Computed values

## Rb₂P₃ in Fmmm
HSE results
calculated E_g^dir: 1.35 eV
bandgap calculated with spin–orbit coupling (SOC): 1.35 eV

## AlHg₄Tl₂Br₃Cl₆ in P1̄
HSEsol results
calculated E_g^dir: 3.78 eV
bandgap calculated with spin–orbit coupling (SOC): 3.47 eV
mass per unit volume: 5.22 g/cc
formation energy ΔE_cp relative to the most competing phases: 27 meV atom⁻¹

## AgBiFe2O6(O2) in P1
HSE results
calculated E_g^dir: 0.95 eV
bandgap calculated with spin–orbit coupling (SOC): 0.81 eV

## BaSiF6 in R-3m
HSE results
calculated E_g^dir: 10.17 eV
bandgap calculated with spin–orbit coupling (SOC): 10.17 eV

## FeLa₄OS₆ in Cm
r²SCAN results
calculated E_g^dir: 0.53 eV

## RaSiO₃ in P2₁2₁2₁
HSE results
calculated E_g^dir: 5.88 eV
bandgap calculated with spin–orbit coupling (SOC): 5.72 eV
calculated spin-orbit-corrected direct band-gap energy: 5.87 eV

## LiCuMnCl4 in Imma
HSE results
calculated E_g^dir: 3.94 eV

## CdAgO₂ in C2/m
HSE results
calculated E_g^dir: 0.96 eV
bandgap calculated with spin–orbit coupling (SOC): 0.68 eV
calculated spin-orbit-corrected direct band-gap energy: 0.96 eV